Calculated properties

anisotropic Eliashberg theory in r2SCAN predicts that SnNb₂S₄ (R-3m) has a r2SCAN superconducting critical temperature from the anisotropic Eliashberg equations of 13.8 K.

anisotropic Eliashberg theory in r2SCAN gives Ti₃In (Pm-3n) a r2SCAN superconducting critical temperature from the anisotropic Eliashberg equations of 3.1 K.

anisotropic Eliashberg theory in r2SCAN gives NaCuH₃ (I4/mmm) a r2SCAN superconducting critical temperature from the anisotropic Eliashberg equations of 5.0 K.

anisotropic Eliashberg theory in r2SCAN predicts that TiIrSi (Pnma) has a r2SCAN superconducting critical temperature from the anisotropic Eliashberg equations of 9.1 K.

anisotropic Eliashberg theory in r2SCAN predicts that Sc₃BN (I4mm) has a r2SCAN superconducting critical temperature from the anisotropic Eliashberg equations of 11.6 K.

anisotropic Eliashberg theory in r2SCAN gives ScMoB4 (Immm) a r2SCAN superconducting critical temperature from the anisotropic Eliashberg equations of 2.3 K.

anisotropic Eliashberg theory in r2SCAN predicts that PdIn₂Te₃ (P-3m1) has a r2SCAN superconducting critical temperature from the anisotropic Eliashberg equations of 4.1 K.

anisotropic Eliashberg theory in r2SCAN gives TiCuAl2 (P4/mmm) a r2SCAN superconducting critical temperature from the anisotropic Eliashberg equations of 0.0 K.